According to Boltzmann equation in the hybrid HSE06, orthorhombic V2O3F (space group Cmcm) (remark: without scattering by spins) has a lattice thermal conductivity anisotropy κ_max/κ_min at room temperature (HSE06) of 2, a smallest principal value of the lattice thermal conductivity tensor at room temperature (HSE06) of 12.31 W/m-K and a HSE06-BTE ⟨κl⟩ at room temperature of 19.46 W/m-K.